{"formula": "trigonal Fe₂(P₂O₇)Cl₂", "sg": "P-3", "xc": "DFT-r2SCAN", "total magnetic moment [μB per formula unit]": 0.00}
{"formula": "rhombohedral Ag₃ThBr₈", "sg": "R-3m", "xc": "r²SCAN+rVV10", "magnetic moment per formula unit [μB]": 1.00}
{"formula": "trigonal La₅CeTh₉", "sg": "P3m1", "xc": "r²SCAN+rVV10", "net moment [μB/formula unit]": 0.00}
{"formula": "monoclinic Mg₂MnCl₆", "sg": "C2/m", "xc": "DFT-HSE06", "remark": "another spin order may be lower", "total spin moment [μB per formula unit]": 5.00}